Crystal; Symmetry; Theory; Result
MgZr2Cu; P4mm; r2SCAN meta-GGA; "4d orbital population per Zr atom (occupied states) 3.2; centre of gravity of the occupied Zr 4d states with respect to the Fermi energy -1.57 eV; 3d orbital population per Cu atom (occupied states) 9.7; centre of gravity of the occupied Cu 3d states with respect to the Fermi energy -3.32 eV"
CsRbSnTe2Se; C2/m; r²SCAN+rVV10; "5p orbital population per Cs atom (occupied states) 6.0; DOS-weighted average of E − E_VBM over occupied Cs 5p states -8.07 eV; 4p orbital population per Rb atom (occupied states) 6.0; DOS-weighted average of E − E_VBM over occupied Rb 4p states -10.83 eV; 5s orbital population per Sn atom (occupied states) 1.3; DOS-weighted average of E − E_VBM over occupied Sn 5s states -7.72 eV"
dithorium oxide phosphate (Th2O(PO4)2); Cmce; r2SCAN meta-GGA; "2p orbital population per O atom (occupied states) 4.8; DOS-weighted average of E − E_VBM over occupied O 2p states -2.31 eV"
CrIr; Cmmm; r2SCAN meta-GGA; "3d orbital population per Cr atom (occupied states) 5.0; centre of gravity of the occupied Cr 3d states with respect to the Fermi energy -2.32 eV; 5d orbital population per Ir atom (occupied states) 7.9; centre of gravity of the occupied Ir 5d states with respect to the Fermi energy -3.45 eV"
Ca7Pt4Sn13; P4/m; r2SCAN meta-GGA; "5d orbital population per Pt atom (occupied states) 9.1; centre of gravity of the occupied Pt 5d states with respect to the Fermi energy -3.78 eV; 5s orbital population per Sn atom (occupied states) 1.5; centre of gravity of the occupied Sn 5s states with respect to the Fermi energy -7.46 eV; 5p orbital population per Sn atom (occupied states) 3.1; centre of gravity of the occupied Sn 5p states with respect to the Fermi energy -2.79 eV"
Y3Sc5; Pmm2; r2SCAN meta-GGA; "4d orbital population per Y atom (occupied states) 2.2; centre of gravity of the occupied Y 4d states with respect to the Fermi energy -1.04 eV; 3d orbital population per Sc atom (occupied states) 1.8; centre of gravity of the occupied Sc 3d states with respect to the Fermi energy -0.91 eV"
Cu4Au; I4/m; r2SCAN meta-GGA; "3d orbital population per Cu atom (occupied states) 9.8; centre of gravity of the occupied Cu 3d states with respect to the Fermi energy -2.81 eV; 5d orbital population per Au atom (occupied states) 9.7; centre of gravity of the occupied Au 5d states with respect to the Fermi energy -5.21 eV"
Pd2Pt5Bi; Pbam; r2SCAN meta-GGA; "6p orbital population per Bi atom (occupied states) 2.9; centre of gravity of the occupied Bi 6p states with respect to the Fermi energy -5.15 eV"
PuRe2SiC; Cmcm; r2SCAN meta-GGA; "6d orbital population per Pu atom (occupied states) 2.4; 5f orbital population per Pu atom (occupied states) 5.3; centre of gravity of the occupied Pu 5f states with respect to the Fermi energy -1.11 eV; 5d orbital population per Re atom (occupied states) 5.9; centre of gravity of the occupied Re 5d states with respect to the Fermi energy -3.43 eV; 3p orbital population per Si atom (occupied states) 2.8"
Zr2Ti3Ge4; P21/c; r2SCAN meta-GGA; "4p orbital population per Ge atom (occupied states) 3.1; centre of gravity of the occupied Ge 4p states with respect to the Fermi energy -3.08 eV"
CuInHfS3; Cmcm; r2SCAN meta-GGA; "3d orbital population per Cu atom (occupied states) 9.6; DOS-weighted average of E − E_VBM over occupied Cu 3d states -2.53 eV; 5s orbital population per In atom (occupied states) 1.8; DOS-weighted average of E − E_VBM over occupied In 5s states -3.20 eV; 5p orbital population per In atom (occupied states) 0.9; 5d orbital population per Hf atom (occupied states) 2.7"
Np2SnCl8; C2/m; r²SCAN+rVV10; "6d orbital population per Np atom (occupied states) 1.6; 5f orbital population per Np atom (occupied states) 4.2; DOS-weighted average of E − E_VBM over occupied Np 5f states -0.30 eV; 5s orbital population per Sn atom (occupied states) 2.0; DOS-weighted average of E − E_VBM over occupied Sn 5s states -5.58 eV; 5p orbital population per Sn atom (occupied states) 1.3"
Y2RuGa; P4/mmm; r2SCAN meta-GGA; "4d orbital population per Y atom (occupied states) 2.0; centre of gravity of the occupied Y 4d states with respect to the Fermi energy -1.94 eV; 4d orbital population per Ru atom (occupied states) 7.4; centre of gravity of the occupied Ru 4d states with respect to the Fermi energy -1.74 eV; 4s orbital population per Ga atom (occupied states) 1.2; centre of gravity of the occupied Ga 4s states with respect to the Fermi energy -6.28 eV"
Y2FeIn; P4/mmm; r2SCAN meta-GGA; "4d orbital population per Y atom (occupied states) 2.2; centre of gravity of the occupied Y 4d states with respect to the Fermi energy -1.67 eV; 3d orbital population per Fe atom (occupied states) 6.7; centre of gravity of the occupied Fe 3d states with respect to the Fermi energy -2.22 eV; 5s orbital population per In atom (occupied states) 1.2; centre of gravity of the occupied In 5s states with respect to the Fermi energy -5.70 eV"
AgZnRhF6; P-31c; r2SCAN meta-GGA; "2p orbital population per F atom (occupied states) 5.6; DOS-weighted average of E − E_VBM over occupied F 2p states -4.84 eV"
V3Sb(PO4)6; P1; r2SCAN meta-GGA; "3d orbital population per V atom (occupied states) 2.9; DOS-weighted average of E − E_VBM over occupied V 3d states -4.72 eV; 5s orbital population per Sb atom (occupied states) 0.7; DOS-weighted average of E − E_VBM over occupied Sb 5s states -11.93 eV; 5p orbital population per Sb atom (occupied states) 1.1; DOS-weighted average of E − E_VBM over occupied Sb 5p states -8.55 eV"